Simulation summary

| Compound | Symmetry | Method | Result |
|---|---|---|---|
| SiGeCl₄ | Pmn2₁ | HSE06+D3 | cell volume V (12 atoms) 364.9 Å³ |
| Ag₇AuAlGeSb | Cm | SOGGA11 | volume of the unit cell 415.9 Å³; number of atoms in the cell 22 |
| PtSeO₄ | I4̄ | DFT-PBEsol | unit-cell volume (Z = 2) 163.4 Å³ |
| SrCa₂N₂ | C2/m | DFT-r2SCAN | cell volume V (30 atoms) 565.2 Å³ |
| CeOsSi₃ | I4mm | DFT-r2SCAN | unit cell volume 175.6 Å³; number of formula units Z 2; volume per atom 17.56 Å³ |
| Cd₃Se₂S | Cc | r²SCAN+rVV10 | unit cell volume (24 atoms) 653.0 Å³ |
| CoNiSi | P3m1 | MACE-MPA-0 (machine-learned potential) | unit cell volume 64.44 Å³; number of atoms in the cell 6; volume per atom 10.74 Å³ |
| Hf₂AgCu | P4mm | DFT-PBEsol | cell volume 70.40 Å³; number of formula units Z 1 |
| Al₈F₂₅ | P4̄2m | DFT-r2SCAN | unit cell volume 893.6 Å³; number of atoms in the cell 66; volume per atom 13.54 Å³ |
| IrCu₃Al₃ | R3m | DFT-HSE06 | unit cell volume (hexagonal axes) 287.5 Å³; number of atoms in the cell 21 |
| AcAlCl6 | R3 | r²SCAN+rVV10 | unit cell volume (hexagonal axes) 612.0 Å³; number of formula units Z 3 |
| TlF | P4/nmm | r²SCAN+rVV10 | volume of the unit cell (Z = 2) 81.76 Å³; volume per atom 20.44 Å³ |